First-principles data

trigonal Cs2PoF6 in P31c was studied in DD-r2SCANH with spin-orbit coupling, where its calculated bandgap energy equals 7.88 eV.

tetragonal AgGaSiTe4 in I-4 was studied in DFT-HSE06, where its calculated bandgap energy equals 2.13 eV.

In experiments on ZnS (F-43m), the band gap is 3.7 eV (sphalerite, 0 K). Within DFT-PBE, zinc-blende ZnS is found to have a calculated bandgap energy of 2.01 eV.

ThTe3 in P21/m was studied in DFT-HSE06, where its calculated bandgap energy equals 1.10 eV.